| Crystal | Symmetry | System | Method | Remark | Result |
|---|---|---|---|---|---|
| inverse spinel magnesium gallate | Imma | Ga antisite on the Mg site, in the growth that favours it most | r2SCAN with HSE06 band edges | further charges may be stable | formation energy with Fermi level at valence band top (charge +1) -3.75 eV |
| Ni2Sc2O7 | Fd-3m | C on O's site, site 48f at 0.34 0.12 0.12, in equilibrium with the phases into which the crystal would decompose | r2SCAN with HSE06 band edges | further charges may be stable | formation energy with Fermi level at valence band top (charge +3) 1.98 eV |
| BeGeP2 | I-42d | Pm on Ge's site, in the growth that favours it most | r2SCAN with HSE06 band edges | - | formation energy with Fermi level at valence band top (charge +2) 3.88 eV; formation energy with Fermi level at valence band top (charge +1) 3.42 eV; formation energy with Fermi level at valence band top (charge 0) 3.59 eV; formation energy with Fermi level at valence band top (charge -1) 4.01 eV |
| ordered LiTa$_{0.5}$Nb$_{0.5}$O$_3$ | R3 | Li-site Mn, site 3a at 0 0 0, in the growth that favours it most | r2SCAN with HSE06 band edges | further charges may be stable | formation energy with Fermi level at valence band top (charge +4) -10.03 eV; formation energy with Fermi level at valence band top (charge +3) -9.42 eV; formation energy with Fermi level at valence band top (charge +2) -6.72 eV; formation energy with Fermi level at valence band top (charge +1) -3.82 eV |